Computed values

Q: What does r2SCAN give for V2Ni9Pd (space group P4/mmm, no. 123)?
A: The elastic constant C11 is 315 GPa, the elastic constant C12 is 183 GPa, the elastic constant C13 is 179 GPa, the elastic constant C33 is 304 GPa, the elastic constant C44 is 129 GPa and the elastic constant C66 is 146 GPa.

Task: estimate the r2SCAN result for Y2Ru5Ga9 (space group I4/mmm).
Answer: elastic constant C11 244 GPa, elastic constant C12 110 GPa, elastic constant C13 101 GPa, elastic constant C33 254 GPa, elastic constant C44 94.9 GPa and elastic constant C66 101 GPa

Task: estimate the r2SCAN result for Sc3Al2B2 (space group Cmmm, no. 65).
Answer: elastic constant C11 249 GPa, elastic constant C12 57.1 GPa, elastic constant C13 71.3 GPa, elastic constant C22 164 GPa, elastic constant C23 77.5 GPa and elastic constant C33 172 GPa

Task: estimate the r2SCAN result for YCuS2 (space group P2/m, no. 10).
Answer: elastic constant C44 46.9 GPa, elastic constant C55 24.1 GPa, elastic constant C66 26.7 GPa, elastic constant C15 10.6 GPa, elastic constant C25 11.6 GPa and elastic constant C35 0.0 GPa

Task: estimate the r2SCAN result for Ba2CuGe3 (space group Fmmm, no. 69).
Answer: elastic constant C44 32.4 GPa, elastic constant C55 45.2 GPa and elastic constant C66 32.7 GPa

Task: estimate the r2SCAN result for Y3Rh2PtZn3 (space group P-62m, no. 189).
Answer: elastic constant C11 147 GPa, elastic constant C12 79.2 GPa, elastic constant C13 97.6 GPa, elastic constant C33 137 GPa and elastic constant C44 45.1 GPa